{"formula": "LaRu4Ge6", "sg": "I-42m", "case": "99Ru Mössbauer spectrum", "xc": "r2SCAN", "isomer shift against Ru metal (Ru) [mm/s]": -0.36, "quadrupole coupling (Ru) [mm/s]": 0.40, "field gradient Vzz (Ru) [×10²¹ V/m²]": 5.16, "field gradient's asymmetry (Ru)": 0.87}